Calculated properties

According to r²SCAN+rVV10, HfHTeBr (R3m) has a layer strain when freed of 0.0 %, a layer spacing in the crystal of 7.22 Å and a shortest contact between layers of 4.00 Å.